Simulation summary

With PET-OMAD-S (machine-learned potential), we obtain for RhZnSn (F-43m) a lowest optical phonon at the zone centre (negative if imaginary) of 152.6 cm⁻¹. With PBEsol, we obtain for In7N2P4As (R3m) a lowest optical phonon at the zone centre (negative if imaginary) of 27.53 cm⁻¹. Calculations on NiAgAl (Cmcm) with r2SCAN (remark: doubtful: it relaxed to a cell whose proportions differ from the given one's by over 8%) yield a lowest optical phonon at the zone centre (negative if imaginary) of 70.36 cm⁻¹. Calculations on La2SeO5 (Aem2) with r2SCAN+D3(BJ) yield a lowest optical phonon at the zone centre (negative if imaginary) of -40.33 cm⁻¹. With rev-vdW-DF2, we obtain for Sn3PtS7Te (R3m) a lowest optical phonon at the zone centre (negative if imaginary) of 57.71 cm⁻¹. With rVV10, we obtain for VNO5 (P4/nmm) a lowest optical phonon at the zone centre (negative if imaginary) of -146.0 cm⁻¹. Calculations on Cs2K2OAt2 (I4/mmm) (in the Cs2Rb2OAt2 lattice) with HSE06 yield a lowest optical phonon at the zone centre (negative if imaginary) of 27.11 cm⁻¹. With PET-OMAD-S (machine-learned potential), we obtain for MgCuZn2 (P4/mmm) a lowest optical phonon at the zone centre (negative if imaginary) of 130.1 cm⁻¹. With HSE06+D3(BJ), we obtain for InSbS3 (Cmc2_1) a lowest optical phonon at the zone centre (negative if imaginary) of 34.62 cm⁻¹. With PBEsol, we obtain for SrRhIrGe2 (I-4m2) a lowest optical phonon at the zone centre (negative if imaginary) of 120.7 cm⁻¹, a resistivity from phonons at 300 K (in the basal plane) of 23.61 μΩ cm, a resistivity from phonons at 300 K (along c) of 10.49 μΩ cm, an electron-phonon coupling constant λ of 0.220 and an electrons' mean free path at 300 K of 13.44 nm. With PET-OMat-S (machine-learned potential), we obtain for SrCuBi (P-6m2) a lowest optical phonon at the zone centre (negative if imaginary) of 54.78 cm⁻¹. With PET-OMat-S (machine-learned potential), we obtain for Y2LaSi6 (P6/mmm) a lowest optical phonon at the zone centre (negative if imaginary) of 81.79 cm⁻¹. With HSE06, we obtain for L10 VPt (uniaxial ε_[001] = +2%, ε_⊥ = 0) a lowest optical phonon at the zone centre (negative if imaginary) of 163.0 cm⁻¹. Calculations on RuCo2Ga (Fm-3m) (in the FeCo2Ga lattice) with PBEsol yield a lowest optical phonon at the zone centre (negative if imaginary) of 213.8 cm⁻¹. Calculations on TaNi5 (P-62m) with BEEF-vdW yield a lowest optical phonon at the zone centre (negative if imaginary) of 133.8 cm⁻¹. Calculations on ScLaPt2Al2 (P-3m1) (at 4 GPa) with HISS yield a lowest optical phonon at the zone centre (negative if imaginary) of 75.95 cm⁻¹. Calculations on strontium hafnate (I4/mcm) (in the SrTiO3 lattice) with PBEsol yield a lowest optical phonon at the zone centre (negative if imaginary) of -121.2 cm⁻¹, a mean electronic relative permittivity of 4.498, a long-wavelength refractive index (mean over directions) of 2.121 and a birefringence (extraordinary less ordinary index) of 0.053. Calculations on Sn2ZrSe6 (R-3) ((0001) biaxial strain, ε_∥ = -3.6%, ε_⊥ = 0) with rVV10 yield a lowest optical phonon at the zone centre (negative if imaginary) of -36.26 cm⁻¹. With MACE-MPA-0 (machine-learned potential), we obtain for Zr4IrCu (Cmmm) a lowest optical phonon at the zone centre (negative if imaginary) of 54.21 cm⁻¹. With HSE06, we obtain for Si3C (P-3m1) (uniaxial ε_[11-20] = +3%, ε_⊥ = 0) a lowest optical phonon at the zone centre (negative if imaginary) of 78.79 cm⁻¹. With HSE06, we obtain for LaPdCuZn (R3m) a lowest optical phonon at the zone centre (negative if imaginary) of 82.92 cm⁻¹. Calculations on Sr4SnGeO8 (Cmmm) with rigid-ion Morse (force field) yield a lowest optical phonon at the zone centre (negative if imaginary) of 97.31 cm⁻¹. Calculations on BaPdHgGa (R3m) with N12 yield a lowest optical phonon at the zone centre (negative if imaginary) of 70.36 cm⁻¹. With r2SCAN, we obtain for Cs2Cu2Cl2IBr (Amm2) a lowest optical phonon at the zone centre (negative if imaginary) of 37.08 cm⁻¹. With HSE06, we obtain for Hf2Ti2O (P-3m1) a lowest optical phonon at the zone centre (negative if imaginary) of 78.56 cm⁻¹. With WC, we obtain for cooperite (platinum(II) sulfide) a lowest optical phonon at the zone centre (negative if imaginary) of 105.3 cm⁻¹. With MACE-MPA-0 (machine-learned potential), we obtain for BaRhGa (P4/nmm) (in the SrRhGa lattice) a lowest optical phonon at the zone centre (negative if imaginary) of 67.18 cm⁻¹. With PBEsol, we obtain for Rb2SnZn2Te4 (C2/m) a lowest optical phonon at the zone centre (negative if imaginary) of 40.04 cm⁻¹. With r2SCAN, we obtain for K2Tl3InBr6 (C2) (biaxially strained by +1.5% in the (001) plane) a lowest optical phonon at the zone centre (negative if imaginary) of 16.51 cm⁻¹, a mean electronic relative permittivity of 3.857 and a long-wavelength refractive index (mean over directions) of 1.964. Calculations on Ga4BAs5 (R3m) (+0.5% uniaxial strain along [11-20]) with PBEsol yield a lowest optical phonon at the zone centre (negative if imaginary) of 45.36 cm⁻¹. With r2SCAN, we obtain for ordered CdSe0.2Te0.8 (Imm2) a lowest optical phonon at the zone centre (negative if imaginary) of 29.66 cm⁻¹, a mean lattice thermal conductivity at 300 K of 4.231 W/(m K) and a mean lattice thermal conductivity at 300 K with a single isotope of each element of 4.272 W/(m K). Calculations on ordered FeAl1.5Ga0.5 (C2) (biaxially strained by +1% in the (001) plane) with PBEsol yield a lowest optical phonon at the zone centre (negative if imaginary) of 106.9 cm⁻¹.